Calculated properties

According to r2SCAN, InP4N7 (Pmn2_1) has an electron–LO-phonon coupling constant α_e of 2.55, a binding energy of the electron polaron of 123 meV, a conduction-band polaron mass of 1.3 m_0, a Frohlich coupling strength for holes of 3.97, a binding energy of the hole polaron of 195 meV and a ⟨ħω_LO⟩ of 47 meV.
According to r2SCAN+rVV10 with HSE06 band edges, I_Te in zinc telluride (ZnTe) (P6_3mc) (site 2b at 1/3 2/3 0.84, in the growth that favours it most) (remark: further charges may be stable) has a formation energy (E_F = E_g/2) of 0.75 eV.
At the r2SCAN+D4 level, AlH3SiCO3 (R-3) shows a ρ of 2.08 g/cm3.
According to r2SCAN+rVV10, Re2O5(SO4)2 (Pba2) has a Re-projected mean phonon frequency of 197 cm^-1, a S-projected mean phonon frequency of 675 cm^-1 and an O-projected mean phonon frequency of 516 cm^-1.
At the HSE06 level, interstitial Nb in monoclinic AlNbO4 (C2/m) shows a transition level (5+/4+) above E_v of 1.77 eV, a transition level (5+/4+) below E_c of 3.35 eV, a transition level (4+/3+) above E_v of 2.33 eV, a transition level (4+/3+) below E_c of 2.78 eV, a triple donor level (3+/2+) above E_v of 3.45 eV and a triple donor level (3+/2+) below E_c of 1.67 eV.
According to r2SCAN, chalcopyrite BeGeAs2 has a ρ of 4.85 g/cm3, an energy relative to competing phases of -65 meV atom⁻¹ and a cohesive energy of the solid of 3.59 eV/atom.
According to r2SCAN+SOC, NaLi3(NO3)4 (R32) has an electronic band gap at the r2SCAN+SOC level of 3.42 eV.
At the r2SCAN level, Mg5AuGa2 (Pbam) shows a plasma frequency ω_p of 5.70 eV, a Fermi-surface rms average of v_F of 8.68 ×10⁵ m/s, a product of resistivity and mean free path of 14.0 ×10⁻¹⁶ Ω m², a min. plasma freq. of 5.23 eV, a plasma frequency along the direction where it is highest of 6.11 eV and a resistivity–mean free path product along the best axis of 12.8 ×10⁻¹⁶ Ω m².
According to r2SCAN, Sc4PdAl12 (Im-3m) (remark: metallic, and in good metals electrons carry most of the heat) has a B/G of 1.45, a longitudinal sound velocity of 7.35 km s⁻¹, a S-wave velocity V_S of 4.40 km s⁻¹, a mean acoustic wave velocity of 4.87 km s⁻¹, a Debye temperature θ_D of 561 K and a glass limit of κ_lat of 1.3 W/mK.
At the a dielectric-dependent hybrid+SOC level, β-Al0.25In0.25Ga1.5O3/β-(AlxGa1−x)2O3 (x = 0.375) grown on β-Ga2O3(001) (remark: this method failed a lab check: barrier for holes) shows a valence band discontinuity ΔE_v (positive if higher in the first layer) of 0.036 eV.
According to r2SCAN with HSE06 band edges, N_i in tricalcium dinitride (Ca3N2) (R-3c) has a number of unpaired electrons in the +1 charge state of 2, a number of unpaired electrons in the 0 charge state of 1 and a number of unpaired electrons in the -1 charge state of 0.00.
At the r2SCAN+U+rVV10 level, NiRe2O8·4H2O (P-1) shows a VBM offset between the two spin channels of 0.36 eV and an energy separation between the spin-up and spin-down conduction band minima of 0.16 eV.
At the r2SCAN+rVV10 level, USe2Cl (Cmcm) shows a total magnetic moment per atom of 0.00 Bohr magnetons per atom.
According to r2SCAN, Y6AlSe3S2 (C2/m) has an interband contribution to ε_2 at 0.5 eV of 42, an interband contribution to ε_2 at 0.75 eV of 23, an interband contribution to ε_2 at 1 eV of 15, an interband contribution to ε_2 at 1.25 eV of 13, an interband contribution to ε_2 at 1.5 eV of 11 and an interband contribution to ε_2 at 2 eV of 6.7.
According to r2SCAN, neutral Cd_Te in Cd2HgSTe2 (I-4m2) (30-atom cell) has a calculated widest DOS gap near the Fermi level E_F of 0.494 eV.
According to r2SCAN with HSE06 band edges, interstitial Ti in zinc-blende ZnSe (F-43m) (remark: further charges may be stable) has an E_ZPL (hole capture, initial charge +1) of 1.41 eV, a relaxation energy for hole capture in charge state +1 of 0.28 eV, a mean phonon energy of the q → q + 1 hole-capture transition with q = +1 of 24 meV, a lower bound on the Huang–Rhys factor S for hole capture in charge state +1 of 11.4 and an emission peak energy for radiative hole capture in charge state +1 of 1.13 eV.
According to r2SCAN with HSE06 band edges, Vac_O in Sr2BiV3O11 (P-1) (site 2i at 0.47 0.66 0.41) (remark: further charges may be stable) has a full width at half maximum of the emission band at 300 K for hole capture at charge +1 of 0.73 eV.
According to r2SCAN+rVV10, Ba2GaBiAs (P21/m) has an interband contribution to ε_2 at 0.5 eV of 3.7, an interband contribution to ε_2 at 0.75 eV of 3.8, an interband contribution to ε_2 at 1 eV of 7.4, an interband contribution to ε_2 at 1.25 eV of 6.8, an interband contribution to ε_2 at 1.5 eV of 7.0 and an interband contribution to ε_2 at 2 eV of 6.9.
At the HSE06 level, Ba on Hf's site next to Ca on Hf's site in monoclinic HfO2 (P21/c) shows an E_bind (Ba_Hf^{2-} + Ca_Hf^{2-} -> (Ba_Hf–Ca_Hf)^{4-}, energy released on pairing) of -0.54 eV.
According to r2SCAN+rVV10 with HSE06 band edges, the AcH2 (110)/ZnGeAs2 (101) interface (remark: this method failed a lab check: a barrier's change between two metals on one substrate) has an E_c − E_F at the interface of 0.428 eV and an E_F − E_v at the interface of 0.594 eV.
At the r2SCAN+rVV10 level, glassy Y0.79Al0.16La0.05Ox (remark: a learned potential made the glass; this method failed its lab check; its conductivities tend to be low) shows a thermal conductivity at 300 K from Allen-Feldman theory of 0.891 W/mK and a thermal diffusivity α at 300 K of 0.386 mm²/s.
At the r2SCAN level, LBGO stillwellite (P3_1) (remark: signs depend on the cell's orientation) shows an electronic EO coefficient r33^el of 0.29 pm/V, an electronic EO coefficient r11^el of -0.32 pm/V, an electronic EO coefficient r22^el of -0.17 pm/V, an electronic EO coefficient r51^el of -0.18 pm/V, an electronic EO coefficient r41^el of 0.00 pm/V and an electronic EO coefficient r13^el of -0.19 pm/V.
At the r2SCAN+rVV10 level, CaLaP (I4/mmm) shows an interstitial electron count per f.u. of 0.26.
According to PET-OMat-S (machine-learned potential), an ordered Hf0.5Zr0.5Ge(0 1 0) slab (Pmc2_1) (16.0 Å film) has an E_surf of 1.89 J/m².
At the r2SCAN+rVV10 level, CuSnOS (P4/nmm) shows a minimum Sn–O interatomic distance of 2.16 Å and a minimum Cu–S interatomic distance of 2.30 Å.
At the r2SCAN+rVV10 level, ordered CsI0.25Br0.75 (Cmmm) shows a mean atomic volume of 49.4 Å3/atom.
At the r2SCAN level, BaYPd2In4 (Amm2) shows an average QTAIM atomic volume of Ba of 25.2 Å3, an average QTAIM atomic volume of Y of 18.3 Å3, an average QTAIM atomic volume of Pd of 24.0 Å3 and an average QTAIM atomic volume of In of 25.4 Å3.
According to r2SCAN shifted to the HSE06 gap, Ru2ZrGe (Fm-3m) has a direct contribution to the absorption coefficient at 589 nm of 35 per μm and a limiting efficiency of a 0.5-micrometre-thick solar cell based on the direct absorption spectrum of 20.3 %.
According to r2SCAN, Mn5Pt6Ga (Immm) has an electronic density of states N(E_F) with SO coupling of 0.29 per eV per atom.
At the r2SCAN level, BaPt4Si4 (I4/m) shows a σ_abs/V for a small spherical nanoparticle in water at λ = 400–700 nm of 8.6 μm²/μm³ and a σ_abs/V for a small spherical nanoparticle in water at λ = 700–1350 nm of 5.1 μm²/μm³.
According to HSE06+D3(BJ), ZrSe2I2 (C2/m) (remark: without LO-TO splitting) has a highest optical phonon frequency at Γ of 333 cm^-1.
According to r2SCAN, Y2PtSn2 (C2/m) has a D(E_F) of 0.55 per eV per atom.